Simulation summary

## cubic perovskite BaNbO3 in Pm-3m
DFT-LDA results
unit cell volume: 66.16 Å³
number of formula units Z: 1
volume per atom: 13.23 Å³

## SiC in P-6m2
DFT (PBE) results
volume of the conventional unit cell: 18.35 Å³
number of atoms in the cell: 2
volume per atom: 9.174 Å³

## ScZr3N4 in Pm-3m
DFT (PBEsol) results
cell volume: 92.96 Å³
number of atoms in the cell: 8

## CuHg2ScSe4 in Cm
r2SCAN meta-GGA results
unit cell volume: 427.5 Å³
number of formula units Z: 2
volume per atom: 26.72 Å³

## Sr3LaFeO6 in R-3c
PBE+U results
unit cell volume (hexagonal axes): 1013 Å³
number of atoms in the cell: 66

## alpha-SnO
r²SCAN+D3(BJ)-ATM results
conventional cell volume: 69.38 Å³
number of atoms in the cell: 4

## Mn2NF in P4/nmm
r2SCAN meta-GGA results
unit cell volume (Z = 2): 86.64 Å³

## Nb3VIr4 intermetallic in P2/m
r2SCAN meta-GGA results
unit cell volume (8 atoms): 123.1 Å³

## Ge3SeTe2 in P3m1
DFT-LDA results
unit cell volume (Z = 1): 146.7 Å³

## Si3C2Sn in Cm
PET-OMat-S (machine-learned potential) results
unit cell volume: 388.0 Å³
number of formula units Z: 4

## NbWPtCu in Pmm2
DFT (PBEsol) results
volume of the conventional unit cell: 59.19 Å³
number of formula units Z: 1

## W4Cu3 intermetallic in Fmm2
DFT (PBE) results
unit cell volume (28 atoms): 408.2 Å³